First-principles data

| Compound | Symmetry | Theory | Remark | Result |
|---|---|---|---|---|
| Au2Sb3 | R-3m | r2SCAN+rVV10 | - | unit-cell volume (hexagonal axes) 717.9 Å³; number of atoms in the cell 30 |
| Ag7Ca2 | Cmcm | DFT-r2SCAN | - | unit-cell volume (36 atoms) 736.6 Å³ |
| AgY2Zn8In | Pmmm | DFT-PBE | - | unit cell volume (Z = 1) 223.6 Å³ |
| NaLi2BiBr6 | R-3 | DFT-PBEsol | - | unit cell volume (hexagonal axes) 863.8 Å³; number of atoms in the cell 30 |
| MoTa2VO8 | Cm | PET-OMat-S (machine-learned potential) | - | cell volume V (Z = 2) 333.0 Å³; volume per atom 13.88 Å³ |
| Ni2ZrB2 | I4/mmm | DFT-r2SCAN | - | unit cell volume (10 atoms) 102.9 Å³; volume per atom 10.29 Å³ |
| GaAl4As5 | I-4 | SevenNet-l3i5+D3(BJ) (machine-learned potential) | - | cell volume 457.5 Å³; number of atoms in the cell 20; volume per atom 22.87 Å³ |
| WNbTi2N2 | P4mm | TM | - | volume of the conventional unit cell (6 atoms) 74.02 Å³ |
| InB3N4 | P-43m | DFT-PBEsol | - | volume of the unit cell 63.88 Å³; number of atoms in the cell 8 |
| NiInCu2 | I-4m2 | DFT-r2SCAN | - | conventional cell volume 106.7 Å³; number of atoms in the cell 8 |
| Ga3InO6 | R3 | DFT-PBEsol | - | volume of the unit cell (hexagonal axes, 30 atoms) 312.9 Å³; volume per atom 10.43 Å³ |
| Ga3AlSb4 | Amm2 | MACE-MPA-0 (machine-learned potential) | - | unit-cell volume (16 atoms) 477.4 Å³; volume per atom 29.84 Å³ |
| CuPt4Ni3 | P4/mmm | DFT-PBEsol | - | cell volume V 103.6 Å³; number of atoms in the cell 8 |
| Ga2Te2S3 | C2/m | r2SCAN+D3(BJ) | - | unit-cell volume (Z = 2) 361.1 Å³ |
| Zr2SrBaO6 | P4/mmm | DFT-PBEsol | - | unit-cell volume 143.8 Å³; number of formula units Z 1 |
| t-hafnia | - | DFT-r2SCAN | - | cell volume V 66.54 Å³; number of atoms in the cell 6 |
| Li2Si | I4/mmm | DFT-r2SCAN | - | cell volume (6 atoms) 92.16 Å³ |
| Hf3S4 | R3m | DFT-r2SCAN | - | cell volume V (hexagonal axes, Z = 3) 411.8 Å³ |
| Sb2SiO5 | C2/c | DFT-HSE06 | - | cell volume V 453.1 Å³; number of formula units Z 4; volume per atom 14.16 Å³ |
| Ru4Ni5 | I4/m | DFT-PBEsol | - | volume of the unit cell (Z = 2) 215.8 Å³ |
| NbTiAgO5 | Cm | DFT-r2SCAN | - | volume of the unit cell (Z = 2) 194.7 Å³ |
| Sb3Al3N2As4 | P3m1 | N12 | - | volume of the conventional unit cell 261.4 Å³; number of formula units Z 1 |
| TiHfS4 | Pc | DFT-PBE | - | unit cell volume 225.2 Å³; number of formula units Z 2 |
| trigonal magnesium antimonide | - | rSCAN | - | cell volume (5 atoms) 131.0 Å³ |
| SrMg4Ge3 | P4/mmm | SevenNet-0 (machine-learned potential) | - | conventional cell volume 184.4 Å³; number of atoms in the cell 8 |
| AlGa3AsSb3 | Pmm2 | AM05 | - | volume of the conventional unit cell 218.1 Å³; number of formula units Z 1 |
| Al3CuCo2 | P3m1 | DFT-PBEsol | - | volume of the conventional unit cell (Z = 1) 78.37 Å³ |
| Zr2Sc2Mg2NaN3 | P-3m1 | DFT-r2SCAN | - | unit cell volume (Z = 1) 169.9 Å³ |
| Ga3AlMg4Te4Se6 | Cm | PET-OMAD-S+D3(BJ) (machine-learned potential) | - | cell volume V 869.1 Å³; number of formula units Z 2; volume per atom 24.14 Å³ |
| Ti2LaKO6 | Amm2 | MACE-MPA-0 (machine-learned potential) | - | unit cell volume (20 atoms) 245.4 Å³ |
| NbFePbSrO6 | F-43m | revTPSS | not the ground state | cell volume V (Z = 4) 515.5 Å³ |
| La2GeI2 | R-3m | r2SCAN+rVV10 | - | unit cell volume (hexagonal axes, 15 atoms) 562.2 Å³ |